First-principles data

Pd1 Te6 V2 in C2/m, no. 12 by r2SCAN+D3(BJ) => unit cell volume (18 atoms) 463.5 Å³, volume per atom 25.75 Å³
Ge4 La1 Ti2 in I4/mmm, no. 139 by DFT (LDA) => unit cell volume 247.3 Å³, number of formula units Z 2